Calculated properties

## Ca3Rh4Si4 (I-43m)
r2SCAN results
D(EF): 0.36 per eV per atom

## BaAu6Si2 (P4/mmm)
r2SCAN results
D(EF): 0.25 per eV per atom